DFT results

We ran r2SCAN on the (110) surface of La2Rh2In [P4/mbm] (ending in Rh over La2Rh2) and found that its workfunction is 3.48 eV. When monoclinic Ta2FeS6 [Cm] is calculated with r2SCAN+rVV10 and r2SCAN, the second-order elastic constant C44 is 9.7 GPa, the second-order elastic constant C55 is 12.6 GPa, the second-order elastic constant C66 is 60.6 GPa, the second-order elastic constant C15 is -2.1 GPa, the second-order elastic constant C25 is 2.5 GPa and the second-order elastic constant C35 is 0.1 GPa. We ran r2SCAN on orthorhombic NiZr3O [Cmcm] (at 300 K) (remark: metallic, and in good metals electrons carry most of the heat; the lattice part leaves out scattering by electrons, so may be too high) and found that its electronic thermal conductivity from the Wiedemann–Franz law at 300 K is 11 W/mK, its κL,a is 8.7 W/mK, its b-axis lattice thermal conductivity is 5.8 W/mK and its lattice part of the thermal conductivity along c is 7.5 W/mK. When Ba7LaRh3 [R3m] is calculated with r2SCAN+rVV10, the cohesive energy (E_coh) is 3.64 eV atom⁻¹ and the mass density is 4.83 g/cm3. We ran r2SCAN on the (210) surface of MgGa2O4 [P4122] and found that its E_surf is 1.65 J/m^2. We ran r2SCAN with HSE06 band edges on a magnesium vacancy (VMg) in tetragonal Zn3MgSe4 [I-42m] (remark: further charges may be stable) and found that its no. of unpaired electrons for defect charge +2 is 0.00, its no. of unpaired electrons for defect charge -1 is 1 and its no. of unpaired electrons for defect charge -2 is 0.00. When C18H16 [P21/c] is calculated with r2SCAN+rVV10, the electron effective mass mn* (density of states) is 6.9 m_e, the effective density of states for electrons at T = 300 K is 4.5e+20 cm⁻³, the energy difference between the first and second conduction bands is 0.00 eV, the effective mass (holes) is 7.4 m_e, the m*_DOS,h is 7.0 m_e and the valence band effective density of states Nv at 300 K is 4.6e+20 cm⁻³. When tetragonal Mg3Si2 [P43212] is calculated with r2SCAN, the average partial charge on magnesium by Bader partitioning is 1.54 e and the average partial charge on silicon by Bader partitioning is -2.31 e. When rhombohedral Li6TeO6 (lithium orthotellurate) [R-3] is calculated with r2SCAN (remark: without LO-TO splitting), the highest Γ-point phonon frequency is 702 cm-1. We ran r2SCAN on Ca3La2N4 [C2/m] and found that its r2SCAN band gap without spin-orbit coupling is 0.07 eV. We ran r2SCAN+rVV10 on orthorhombic SrBaPH [Amm2] and found that its energy separation ΔE to the next valence band is 0.34 eV. We ran r2SCAN on hexagonal Al2Sc [P63/mmc] and found that its colour parameter L* is 81, its a* coordinate in CIELAB color space is 0.00, its yellowness (b*) is 3 and its C*ab is 3. We ran r2SCAN on HfZrIr2 [Cmcm] and found that its atomic volume is 18.1 Å³/atom. We ran r2SCAN on orthorhombic OsW2B2 [Pnnm] and found that its bare plasma frequency ωpl is 3.64 eV, its Fermi velocity vF (rms) is 3.38 ×10⁵ m/s, its ρ0 × λ is 14.3 ×10⁻¹⁶ Ω m², its smallest intraband plasma frequency is 3.08 eV, its plasma frequency along the direction where it is highest is 4.18 eV and its ρλ along the most favorable axis is 10.6 ×10⁻¹⁶ Ω m². We ran r2SCAN+U on orthorhombic ScMn2O5 [Pbam] and found that its atomic volume is 10.2 Å³/atom. When an arsenic interstitial defect (As_i) in ferroelectric lithium metatantalate [R3c] (in the growth that favours it most) is calculated with r2SCAN with HSE06 band edges, the E_f(q = -2, EF = E_VBM) is 15.34 eV and the E_f(q = -3, EF = E_VBM) is 19.32 eV.